Calculated properties

Y5Te7 in C2/m | r²SCAN+rVV10 | nearest neighbours (Y–Te) 2.99 Å
Sr2TiRuO6 in I4/m | DFT (r2SCAN) | nearest neighbours (Ti–O) 1.95 Å | nearest neighbours (Ru–O) 1.97 Å | nearest neighbours (Sr–O) 2.67 Å